DFT results

Cr4K8Li3O16 (P1) / r2SCAN+U / spin polarisation of current 100 %